First-principles data

Crystal & Space group & Method & Result \\
\hline
C₁₀H₁₂N₂O₅ & P2₁ & r2SCAN + spin-orbit coupling & valence-band spin splitting 0.00 meV; spin-orbit-induced spin splitting in the conduction band 0.00 meV \\
Cs2NaYCl6 & Fm-3m & r2SCAN + spin-orbit coupling & valence-band spin splitting 0.00 meV; valence-band spin-splitting constant 0.00 eV Å; spin-orbit split-off energy of the conduction band 0.051 eV; spin-orbit-induced spin splitting in the conduction band 0.00 meV; spin-splitting parameter α of the conduction band 0.00 eV Å \\
Rb₂Na₂SeS & P4mm & r2SCAN + spin-orbit coupling & valence-band spin splitting 0.00 meV; spin-orbit-induced spin splitting in the conduction band 0.00 meV \\
FrLiMgPo₂ & I4̄m2 & r2SCAN + spin-orbit coupling & valence-band spin splitting 9 meV; valence-band spin-splitting constant 0.21 eV Å; spin-orbit-induced spin splitting in the conduction band 1 meV; spin-splitting parameter α of the conduction band 0.15 eV Å \\
Ac2CuP2O & C2/m & r2SCAN + spin-orbit coupling & valence-band spin splitting 0.00 meV; valence-band spin-splitting constant 0.00 eV Å; spin-orbit-induced spin splitting in the conduction band 0.00 meV; spin-splitting parameter α of the conduction band 0.00 eV Å \\
LaAlTe₂ & Pm & r2SCAN + spin-orbit coupling & valence-band spin splitting 130 meV; spin-orbit-induced spin splitting in the conduction band 10 meV \\
C₁₇H₁₀F₅FeNO & P2₁ & r2SCAN + spin-orbit coupling & valence-band spin splitting 0.00 meV; spin-orbit-induced spin splitting in the conduction band 0.00 meV \\
gamma-Na₂ZrF₆ & - & r2SCAN + spin-orbit coupling & valence-band spin splitting 0.00 meV; valence-band spin-splitting constant 0.00 eV Å; spin-orbit-induced spin splitting in the conduction band 0.00 meV; spin-splitting parameter α of the conduction band 0.00 eV Å \\
Sc₂OI₃ & C2/m & r2SCAN + spin-orbit coupling & valence-band spin splitting 0.00 meV; valence-band spin-splitting constant 0.00 eV Å; spin-orbit-induced spin splitting in the conduction band 0.00 meV; spin-splitting parameter α of the conduction band 0.00 eV Å \\
C₁₆H₁₂CdN₁₀S₂ & P1̄ & r2SCAN + spin-orbit coupling & valence-band spin splitting 0.00 meV; valence-band spin-splitting constant 0.00 eV Å; spin-orbit-induced spin splitting in the conduction band 0.00 meV; spin-splitting parameter α of the conduction band 0.00 eV Å \\
InP & P4₂/mnm & r2SCAN + spin-orbit coupling & valence-band spin splitting 0.00 meV; valence-band spin-splitting constant 0.00 eV Å; spin-orbit-induced spin splitting in the conduction band 0.00 meV; spin-splitting parameter α of the conduction band 0.00 eV Å \\
LaCuMgSe₃ & P2₁/m & r2SCAN + spin-orbit coupling & valence-band spin splitting 0.00 meV; valence-band spin-splitting constant 0.00 eV Å; spin-orbit-induced spin splitting in the conduction band 0.00 meV; spin-splitting parameter α of the conduction band 0.00 eV Å \\
Fr2CaBr4 & I4/mmm & r2SCAN + spin-orbit coupling & valence-band spin splitting 0.00 meV; valence-band spin-splitting constant 0.00 eV Å; spin-orbit-induced spin splitting in the conduction band 0.00 meV; spin-splitting parameter α of the conduction band 0.00 eV Å \\
CuInMo₂O₈ & C2/c & r2SCAN + spin-orbit coupling & valence-band spin splitting 0.00 meV; valence-band spin-splitting constant 0.00 eV Å; spin-orbit-induced spin splitting in the conduction band 0.00 meV; spin-splitting parameter α of the conduction band 0.00 eV Å \\
RbInW₂O₈ & P3̄m1 & r2SCAN + spin-orbit coupling & valence-band spin splitting 0.00 meV; valence-band spin-splitting constant 0.00 eV Å; spin-orbit-induced spin splitting in the conduction band 0.00 meV; spin-splitting parameter α of the conduction band 0.00 eV Å \\
C₉H₁₆B₉CoP₂ & P1̄ & r2SCAN + spin-orbit coupling & valence-band spin splitting 0.00 meV; valence-band spin-splitting constant 0.00 eV Å; spin-orbit-induced spin splitting in the conduction band 0.00 meV; spin-splitting parameter α of the conduction band 0.00 eV Å \\
Ag9GaSe6 & P213 & r2SCAN + spin-orbit coupling & valence-band spin splitting 24 meV; spin-orbit-induced spin splitting in the conduction band 0.00 meV; spin-splitting parameter α of the conduction band 0.06 eV Å \\
CsRh2F7 & C2/c & r2SCAN + spin-orbit coupling & valence-band spin splitting 0.00 meV; valence-band spin-splitting constant 0.00 eV Å; spin-orbit-induced spin splitting in the conduction band 0.00 meV; spin-splitting parameter α of the conduction band 0.00 eV Å \\
NaLaBr4 & P2/c & r2SCAN + spin-orbit coupling & valence-band spin splitting 0.00 meV; valence-band spin-splitting constant 0.00 eV Å; spin-orbit-induced spin splitting in the conduction band 0.00 meV; spin-splitting parameter α of the conduction band 0.00 eV Å \\
(H₃O)Cl·H₂O & P2₁/c & r2SCAN + spin-orbit coupling & valence-band spin splitting 0.00 meV; valence-band spin-splitting constant 0.00 eV Å; spin-orbit-induced spin splitting in the conduction band 0.00 meV; spin-splitting parameter α of the conduction band 0.00 eV Å \\
YZnB₅O₁₀ & P2₁/c & r2SCAN + spin-orbit coupling & valence-band spin splitting 0.00 meV; valence-band spin-splitting constant 0.00 eV Å; spin-orbit-induced spin splitting in the conduction band 0.00 meV; spin-splitting parameter α of the conduction band 0.00 eV Å \\
K₄AuI₃ & Cmmm & r2SCAN + spin-orbit coupling & valence-band spin splitting 0.00 meV; valence-band spin-splitting constant 0.00 eV Å; spin-orbit-induced spin splitting in the conduction band 0.00 meV; spin-splitting parameter α of the conduction band 0.00 eV Å \\
RbPbNbO₄ & P2₁/m & r2SCAN + spin-orbit coupling & valence-band spin splitting 0.00 meV; valence-band spin-splitting constant 0.00 eV Å; spin-orbit-induced spin splitting in the conduction band 0.00 meV; spin-splitting parameter α of the conduction band 0.00 eV Å \\
TiC₅H₅Cl₃ & P2₁/m & r2SCAN + spin-orbit coupling & valence-band spin splitting 0.00 meV; valence-band spin-splitting constant 0.00 eV Å; spin-orbit-induced spin splitting in the conduction band 0.00 meV; spin-splitting parameter α of the conduction band 0.00 eV Å \\
CdBr₂ & P6₃mc & r2SCAN + spin-orbit coupling & valence-band spin splitting 0.00 meV; spin-orbit-induced spin splitting in the conduction band 0.00 meV \\
Sr₂ScGaSe₅ & Cmc2₁ & r2SCAN + spin-orbit coupling & valence-band spin splitting 0.00 meV; valence-band spin-splitting constant 0.08 eV Å; spin-orbit-induced spin splitting in the conduction band 0.00 meV; spin-splitting parameter α of the conduction band 0.19 eV Å \\
In(NH3)2F3 & C2/m & r2SCAN + spin-orbit coupling & valence-band spin splitting 0.00 meV; valence-band spin-splitting constant 0.00 eV Å; spin-orbit-induced spin splitting in the conduction band 0.00 meV; spin-splitting parameter α of the conduction band 0.00 eV Å \\
RbTlSnF₆ & P3̄1c & r2SCAN + spin-orbit coupling & valence-band spin splitting 0.00 meV; valence-band spin-splitting constant 0.00 eV Å; spin-orbit-induced spin splitting in the conduction band 0.00 meV; spin-splitting parameter α of the conduction band 0.00 eV Å \\
Nb₅O₁₂F & Pmma & r2SCAN + spin-orbit coupling & valence-band spin splitting 0.00 meV; valence-band spin-splitting constant 0.00 eV Å; spin-orbit-induced spin splitting in the conduction band 0.00 meV; spin-splitting parameter α of the conduction band 0.00 eV Å \\
SrBe₂Si₂O₇ & Pmn2₁ & r2SCAN + spin-orbit coupling & valence-band spin splitting 0.00 meV; spin-orbit-induced spin splitting in the conduction band 0.00 meV \\
Li₂Ag₂MgCl₆ & C2/m & r2SCAN + spin-orbit coupling & valence-band spin splitting 0.00 meV; valence-band spin-splitting constant 0.00 eV Å; spin-orbit-induced spin splitting in the conduction band 0.00 meV; spin-splitting parameter α of the conduction band 0.00 eV Å \\
C₁₁H₉F₂NO₃ & P2₁ & r2SCAN + spin-orbit coupling & valence-band spin splitting 1 meV; spin-orbit-induced spin splitting in the conduction band 0.00 meV \\